Simulation summary

YSbO4 (space group I41/a) by DFT-HSE06 -> E<sub>form</sub> -2.4 eV atom⁻¹
Bi2WO6 (space group Cmc21), electrons by r2SCAN + spin-orbit coupling -> peak τ-scaled power factor σS²/τ at 300 K 6.6 ×10¹⁰ W/(m K² s)
amorphous 69.1SnO<sub>2</sub>-21.2Al<sub>2</sub>O<sub>3</sub>-9.7ZnO (mol%) by r2SCAN+rVV10 (remark: a learned potential made the glass) -> clamped-ion relative permittivity 3.85, static dielectric constant (electronic + ionic) 12.7
PbZrO<sub>4</sub> (space group P2<sub>1</sub>2<sub>1</sub>2, No. 18) by DFT-r2SCAN -> ρ 7.84 g/cc, signed distance to the hull of all other phases (positive above) 34 meV atom⁻¹, cohesive energy of the solid 5.60 eV atom⁻¹
LuPt2B (space group P6222) by DFT-r2SCAN -> EFG tensor eigenvalue V<sub>zz</sub> for Lu -13.0 ×10²¹ V/m², η<sub>Q</sub>(Lu) 0.46, Lu NQCC (absolute value) 1097 MHz, highest Lu NQR frequency 230 MHz, EFG tensor eigenvalue V<sub>zz</sub> for B 1.15 ×10²¹ V/m²
Cu<sub>2</sub>HgSnSe<sub>2</sub>S<sub>2</sub> (space group C2, No. 5) by DFT-r2SCAN -> elastic tensor component C<sub>46</sub> -1.3 GPa
rhombohedral MoB<sub>2</sub>(10-14)/tetragonal AlGaAs<sub>2</sub>(100) [zincblende (110)] interface by r2SCAN+rVV10 with HSE06 band edges (remark: this method failed a lab check: a barrier's change between two metals on one substrate) -> electron Schottky barrier 0.874 eV, hole Schottky barrier 0.876 eV
Sc<sub>3</sub>Ir<sub>2</sub>Zn<sub>3</sub> (space group P-62m, No. 189) by DFT-r2SCAN -> Zn NQCC (absolute value) 20.2 MHz, highest Zn NQR frequency 5.95 MHz
FeNi3 (space group P63/mmc), (10-11) surface, ending in 2 Ni over FeNi by DFT-r2SCAN -> perpendicular relaxation of the outermost nickel atoms away from the slab's central plane -0.12 angstrom
CH<sub>6</sub>MnN<sub>10</sub> (space group P2<sub>1</sub>/c, No. 14) by r2SCAN+rVV10 -> B<sub>0</sub> 22 GPa
double perovskite Ba<sub>2</sub>YSbO<sub>6</sub> by DFT (LDA) -> computed minimum direct band gap 3.888 eV
Ca3BiSb (space group Pmmn) by r2SCAN+rVV10 -> electron occupation of the 6s subshell per bismuth atom 1.8, centre of gravity of the occupied Bi 6s states with respect to the top of the valence band -10.12 eV, electron occupation of the 6p subshell per bismuth atom 4.9, centre of gravity of the occupied Bi 6p states with respect to the top of the valence band -1.49 eV, electron occupation of the 5s subshell per antimony atom 1.8, centre of gravity of the occupied Sb 5s states with respect to the top of the valence band -8.65 eV
CaLaSn<sub>4</sub> (space group F-43m, No. 216) by DFT-PBEsol -> E<sub>form</sub> -0.5 eV atom⁻¹
Cu<sub>5</sub>Zn<sub>3</sub> (space group Cmmm, No. 65) by DFT-r2SCAN -> ρ × λ (worst axis) 7.56 ×10⁻¹⁶ Ω m²
V<sub>2</sub>WB<sub>6</sub> (space group R-3m, No. 166) by DFT-PBEsol -> lowest zone-center optical phonon frequency (negative if imaginary) 199.1 cm⁻¹
CdZn<sub>3</sub>Te<sub>4</sub> (space group P-43m, No. 215), conduction-band electrons by HSE06 + spin-orbit coupling -> peak τ-scaled power factor σS²/τ at 300 K 1.3 ×10¹⁰ W/(m K² s), peak τ-scaled power factor σS²/τ at 600 K 5.3 ×10¹⁰ W/(m K² s), peak τ-scaled power factor σS²/τ at 900 K 18 ×10¹⁰ W/(m K² s)